Computed values

formula	symmetry	system	method	remark	result	observed
ordered inverse spinel MgGa2O4	P4122	600 K	r²SCAN	-	cutoff frequency for 50% of the phonon heat transport 77 cm-1; cutoff frequency for 90% of the phonon heat transport 137 cm-1	-
La2CoRu2	Immm	-	r²SCAN	-	plasma frequency 3.77 eV; vF,rms 3.92 ×10⁵ m/s; figure of merit ρ0λ 14.9 ×10⁻¹⁶ Ω m²; lowest plasma frequency ωp 3.37 eV; largest principal plasma frequency 4.22 eV; product of resistivity and electron mean free path along the most favourable axis 11.8 ×10⁻¹⁶ Ω m²	-
FrAmF6	R-3	-	r²SCAN	-	mean atoms-in-molecules (AIM) charge on Fr 0.98 e; mean atoms-in-molecules (AIM) charge on Am 2.80 e; mean atoms-in-molecules (AIM) charge on F -0.63 e	-
Ru3S5F2	P21	-	r²SCAN+rVV10	-	computed minimum direct energy gap 0.14 eV	-
Zr4NbAl3	C2/m	-	r²SCAN	-	electron occupation of the 4d subshell per zirconium atom 3.1; centroid of the occupied Zr 4d PDOS (EF = 0) -1.48 eV; electron occupation of the 4d subshell per niobium atom 4.3; centroid of the occupied Nb 4d PDOS (EF = 0) -1.39 eV; electron occupation of the 3p subshell per aluminum atom 2.3; centroid of the occupied Al 3p PDOS (EF = 0) -2.02 eV	-
Zr3FeSe6	R-3	-	r²SCAN	-	electronic DOS in a window of about ±0.2 eV centered on the Fermi energy 0.543 states/eV per atom; DOS spin polarization near EF -38.93 %; largest local magnetic moment (spin contribution) 3.262 Bohr magnetons	-
ZnGaAlO4	Imma	Zn vacancy	r²SCAN with HSE06 band edges	-	(1-/2-) defect level above the top of the valence band 2.24 eV; (1-/2-) defect level below the bottom of the conduction band 2.86 eV	-
chalcopyrite ZnSnAs2	-	-	r²SCAN+rVV10, corrected for spin-orbit coupling	-	enthalpy of formation -0.25 eV/atom	formation enthalpy = -58.6 kJ/mol
YAuOS	P2221	-	r²SCAN	-	Vzz(S) -9.75 ×10²¹ V/m²; ηQ(S) 0.58; magnitude of CQ(S) 16.4 MHz; highest S NQR frequency 8.64 MHz	-
B2AsP	I-42d	-	r²SCAN	-	11 component of the elastic stiffness tensor in Voigt notation 325 GPa; 12 component of the elastic stiffness tensor in Voigt notation 69.8 GPa; 13 component of the elastic stiffness tensor in Voigt notation 71.2 GPa; 33 component of the elastic stiffness tensor in Voigt notation 324 GPa; 44 component of the elastic stiffness tensor in Voigt notation 177 GPa; 66 component of the elastic stiffness tensor in Voigt notation 176 GPa	-
LiCa3YMg3S8	R-3m	-	GGA-PBEsol	-	net spin moment 0.00 μB per atom	-
MgMnSe2	R-3m	-	r²SCAN	-	average Bader volume of Mg 6.1 Å³; average Bader volume of Mn 12.5 Å³; average Bader volume of Se 31.5 Å³	-
KAg2AmTe4	I4mm	-	r²SCAN+rVV10	-	enthalpy of formation -0.78 eV/atom	-
LiAc4Ti3O12	P-1	-	r²SCAN+U	-	mh* at 2° from [110] 2.2 mₑ; mh* at 3° from [1−10] 6.7 mₑ	-
Zn4SeS3	Pmn21	-	HSEsol	without LO-TO splitting	ω_max(Γ) 338 cm-1	-
AlB2P2As	I-4m2	(001)-plane biaxial strain: +2%, cell clamped out of plane	HSEsol	-	computed E_gap 1.36 eV	-
Cd2Si2AsP3	C2	point defect V_Si	r²SCAN with HSE06 band edges	further charges may be stable	zero-phonon line energy E_ZPL for capture of an electron by the defect with charge +1 1.26 eV; relaxation energy for electron capture in charge state +1 0.51 eV; mean energy of the phonons coupled to electron capture by a center of charge +1 26 meV; S (Huang–Rhys, lower bound) for e⁻ capture at q = +1 19.5; classical electron capture barrier ΔEb (initial charge +1) 0.28 eV; free-to-bound emission peak (radiative electron capture, initial q = +1) 0.75 eV	-
Ca2GeSe2S2	Ama2	-	r²SCAN+rVV10	-	mass density 3.69 g cm⁻³; energy relative to competing phases 30 meV atom⁻¹; cohesive energy (E_coh) 4.37 eV/atom	-
YPaN2Te	I4mm	-	r²SCAN shifted to the HSE06 gap	-	computed absorption threshold measured from the band-gap energy 0.29 eV; threshold energy for direct absorption of 10 per micrometer 2.50 eV; absorption coefficient at 589 nm from direct transitions 0.00 per μm; ideal solar cell efficiency for a 0.5 μm thick absorber with direct absorption only 15.5 %	-
FeNi4Cu3	I4/mmm	-	r²SCAN	-	Re εr at 633 nm wavelength -11; absorptive part ε2 of the complex permittivity for 633 nm light 22	-
Ca5In2Bi6	Pbam	elements: Bi and In	r²SCAN+rVV10	-	lowest E_f(Bi_In + In_Bi) 1.16 eV	-
CsGdTeS	P-6m2	-	HSE06	-	computed E_gap 1.92 eV	-
ZnFeSi2O6	C2/c	300 K	r²SCAN+U	-	cutoff frequency for 50% of the phonon heat transport 71 cm-1; cutoff frequency for 90% of the phonon heat transport 272 cm-1	-
lead telluride (100) (Fm-3m) with a calcium hydride chloride (001) (P4/nmm) overlayer	-	-	r²SCAN+rVV10	-	work of interfacial separation 0.228 J/m²; closest atomic contact across the interface 3.53 Å; interfacial dipole -0.0733 eV	-